According to r2SCAN, Cd$_3$ZnS$_4$ (P$\bar{4}$m2, no. 115) has a unit cell volume of 190.5 Å³ and a number of formula units Z of 1. According to PBEsol, MnRhGa (Pnma, no. 62) (remark: not the ground state) has a cell volume (Z = 4) of 159.2 Å³ and a volume per atom of 13.27 Å³.